Task: estimate the r2SCAN+rVV10 result for full-Heusler TlNa₂Sb.
Answer: band centre from the valence band top (filled shells, Sb 5p) -1.10 eV

Q: What does r2SCAN give for Sc2Ir3Si [R-3m]?
A: The interband ε2 (0.5 eV) is 51, the interband ε2 (0.75 eV) is 51, the interband ε2 (1 eV) is 39, the interband ε2 (1.25 eV) is 34, the interband ε2 (1.5 eV) is 29 and the interband ε2 (2 eV) is 23.

Task: estimate the r2SCAN result for CaGaTeO5 [C2/c].
Answer: wavelength (dip in reflectance) 710 nm and reflectance (dip in reflectance) 8 %

Q: What does r2SCAN+rVV10 give for TiSi₂(010) [Cmcm]/SrS(100) [Fm3̄m] (remark: this method failed a lab check: work of separation)?
A: The work of separation is 0.856 J/m².

Task: estimate the r2SCAN+U result for CaCuO2 [P4/mmm].
Answer: density 4.82 g/cm³ and energy above competing phases 13 meV/atom

Q: What does r2SCAN+rVV10 give for MgCdTe2 [R3m]?
A: The mean on site force constant (Mg) is 79 N/m, the mean on site force constant (Cd) is 77 N/m and the mean on site force constant (Te) is 100 N/m.

Q: What does HSE06 give for ZnCd₃SeTe₃ [No. 160] (-2.25% biaxial strain parallel to (101̄0), zero out-of-plane strain)?
A: The calculated band gap is 1.34 eV.

Task: estimate the r2SCAN result for CaTiIr [P4/nmm].
Answer: interband ε2 (3 eV) 12 and interband ε2 (5 eV) 11

Q: What does r2SCAN give for Ca2BiH [P4/nmm]?
A: The energy of formation is -0.95 eV/atom.

Q: What does HSE06 give for Al_{Te} in a-TeO₂ (remark: this method failed its lab check; a learned potential made the glass; the carrier often lies away from the defect)?
A: The standard deviation over sites of the transition level above valence band (0/-1) is 0.28 eV.

Task: estimate the HSE06 result for WAcN₃ [No. 76] (elements: metals).
Answer: energy of the cheapest swap of two unlike atoms 7.63 eV

Q: What does HSE06+D3 give for Tl2SnS3 [C2/m]?
A: The calculated band gap is 1.33 eV.
In the lab, it shows a band gap of 1.44 eV (monoclinic).

Q: What does r2SCAN+rVV10 give for a neutral P vacancy in EuSnP [P4/nmm] (P-rich)?
A: The unrelaxed formation energy is 2.15 eV and the change of net moment is 0.7 μB.

Q: What does r2SCAN+rVV10 give for Fm-3m BaSe(100) on I4/mmm Sr4P2O(001)?
A: The work of separation is 1.09 J/m², the shortest distance across is 3.00 Å and the interface dipole is 0.331 eV.

Task: estimate the r2SCAN+U result for MoZr₂Ba₃O₉ [No. 12].
Answer: net moment 0.00 μB/atom

Task: estimate the HSE06 result for Ga_{Nb} in a-Nb₂O₅ (remark: this method missed its lab check; a learned potential made the glass).
Answer: standard deviation over sites of the vertical level above valence band (charge -1 to -2) 0.28 eV

Task: estimate the r2SCAN result for CdCu₂SiTe₂S₂ [No. 42].
Answer: static permittivity 11.8

Task: estimate the r2SCAN with HSE06 band edges result for S_{Cd} in Zn₄CdS₅ [No. 156] (1a site at (0, 0, 0)) (remark: further charges may be stable).
Answer: transition level above valence band (+2/+1) 0.23 eV, transition level below conduction band (+2/+1) 2.33 eV, transition level above valence band (+1/0) 0.72 eV and transition level below conduction band (+1/0) 1.85 eV

Task: estimate the r2SCAN+rVV10 result for Ba₂GeSe₄ [No. 40].
Answer: rms displacement at 298 K (Ba, a) 0.152 Å, rms displacement at 298 K (Ba, b) 0.144 Å, rms displacement at 298 K (Ba, c) 0.147 Å, rms displacement at 298 K (Ge, a) 0.112 Å, rms displacement at 298 K (Ge, b) 0.123 Å and rms displacement at 298 K (Ge, c) 0.116 Å

Q: What does r2SCAN give for PtCo₅Ti₆ [No. 71]?
A: The net moment is 0.50 μB/atom.

Q: What does r2SCAN give for MgZr2H6 [P-3m1]?
A: The density is 4.35 g/cm³, the energy above competing phases is 21 meV/atom, the cohesive energy is 3.52 eV/atom and the states at Fermi level is 0.14 per eV per atom.

Task: estimate the r2SCAN result for ZnHg₂S₃ [No. 36].
Answer: elastic constant (C11) 92.8 GPa, elastic constant (C12) 53.9 GPa, elastic constant (C13) 43.5 GPa, elastic constant (C22) 94.1 GPa, elastic constant (C23) 44.6 GPa and elastic constant (C33) 108 GPa

Q: What does DD-r2SCANH with spin-orbit coupling give for NbLiO₂ [No. 160]?
A: The excess of the least direct gap over the band gap by DD-r2SCANH is 0.00 eV.

Q: What does r2SCAN+rVV10 give for Mg(BF4)3 [P63/m]?
A: The field gradient Vzz (Mg) is -1.23 ×10²¹ V/m², the field gradient's asymmetry (Mg) is 0.00, the quadrupole coupling size (Mg) is 5.91 MHz, the highest NQR line (Mg) is 1.77 MHz, the field gradient Vzz (B) is -0.44 ×10²¹ V/m² and the field gradient's asymmetry (B) is 0.84.

Q: What does r2SCAN+rVV10 give for Bi₂In₄Mg [No. 65]?
A: The band centre from the Fermi level (filled shells, Bi 6p) is -2.59 eV.

Task: estimate the r2SCAN result for ScCo6Ge6 [P-62m].
Answer: shear modulus 108 GPa, Young's modulus 268 GPa, Poisson ratio 0.24, density 8.31 g/cm³, hydrostatic bulk modulus 171 GPa and universal anisotropy index 0.27

Q: What does r2SCAN with HSE06 band edges give for Laᵢ in orthorhombic YLaO₃?
A: The unpaired electrons (charge +3) is 0.00, the unpaired electrons (charge +2) is 1, the unpaired electrons (charge +1) is 0.00, the unpaired electrons (charge 0) is 1, the unpaired electrons (charge -1) is 0.00 and the unpaired electrons (charge -3) is 0.00.

Q: What does r2SCAN give for In₃SbSe₂ [No. 71] (at 0.5 GPa) (remark: without LO-TO splitting)?
A: The top optical phonon is 163 cm-1.

Task: estimate the r2SCAN+U result for MnSn(PO4)2 [P21/m] (at 300 K).
Answer: lattice thermal conductivity 5.3 W/(m K), isotopically pure lattice thermal conductivity 5.3 W/(m K), lattice thermal conductivity in 100 nm grains 3.4 W/(m K), lattice thermal diffusivity 2.4 mm²/s, isochoric heat capacity 2.22 MJ/(m³ K) and heat capacity weighted anharmonic linewidth percent of frequency 1.7

Task: estimate the r2SCAN+rVV10 with HSE06 band edges result for V_{Ta} in Ta₂Sb₂S₇ [No. 44] (2a (0, 0, 0), allowed μi giving the lowest defect ΔHf) (remark: further charges may be stable).
Answer: formation energy with Fermi level at valence band top (charge +1) 1.00 eV, formation energy with Fermi level at valence band top (charge -1) 1.67 eV and formation energy with Fermi level at valence band top (charge -3) 2.67 eV

Task: estimate the r2SCAN+rVV10 result for Hg₂Mg₃Se₅ [No. 119].
Answer: energy above hull 32 meV/atom, cohesive energy 3.00 eV/atom, density 5.31 g/cm³ and formation energy with spin-orbit coupling -0.958 eV/atom

Q: What does r2SCAN give for a (001)-oriented monoclinic Ga₂CaO₄ surface (terminated by 2 O, with O, O, Ga, Ga, CaGa and Ga beneath, from the bulk band edges)?
A: The surface ionization energy is 7.67 eV.